We ran DFT-r2SCAN on a solid solution of calcium in copper at a temperature of 550 K and found that its Gibbs free energy of grain boundary segregation is -1.34 eV, its strongest segregation energy is -1.51 eV and its volume change per dissolved impurity atom is 14.2 Å³.